Zn<sub>3</sub>In<sub>2</sub>As<sub>2</sub>Se<sub>2</sub>S (Imm2) was studied in r2SCAN meta-GGA, where its total spin moment equals 0.00 μB per formula unit. Fe<sub>2</sub>Co<sub>3</sub>Pd<sub>3</sub> (P-4m2) was studied in GGA-PBE (remark: another spin order may be lower), where its total spin moment equals 11.80 μB/formula unit. Within r2SCAN meta-GGA, ZnInCl3 (P1) is found to have a total magnetic moment of 0.00 μB/formula unit. Within HSEsol, Cs<sub>15</sub>LiPd<sub>8</sub>I<sub>16</sub>Cl<sub>32</sub> (Cm) is found to have a magnetic moment of 0.00 μB per formula unit. Within PBE+D3(BJ), WVS2Te2 (P3m1) (remark: another spin order may be lower) is found to have a magnetic moment of 0.73 μB per formula unit. Na<sub>2</sub>Cr<sub>2</sub>SiSe<sub>6</sub> (C2/m) was studied in r2SCAN meta-GGA, where its magnetic moment equals 0.00 μB per formula unit. Within DFT-LDA, UMn<sub>2</sub>Ge<sub>2</sub> (I4/mmm) (remark: other calculations of this phase find no net moment) is found to have a net magnetic moment of 5.28 μB per formula unit. Within r2SCAN meta-GGA, V<sub>2</sub>Mn<sub>3</sub>Ge (Cmmm) is found to have a magnetic moment of 5.01 μB/formula unit. Within PBEsol+SOC, Mo<sub>3</sub>PdSe<sub>8</sub> (R-3) (remark: another spin order may be lower) is found to have a net moment of 3.81 μB/formula unit. VZr<sub>2</sub>S<sub>3</sub>Se<sub>3</sub> (P3m1) was studied in HSE06 hybrid DFT (remark: another spin order may be lower), where its net moment equals 1.00 μB/formula unit. Within r2SCAN meta-GGA, Zr<sub>2</sub>TiVO<sub>8</sub> (I-42m) is found to have a magnetic moment of 1.00 μB/formula unit. ZrMnRh<sub>2</sub> (Fm-3m) was studied in r2SCAN meta-GGA, where its total spin moment per formula unit equals 4.89 μB.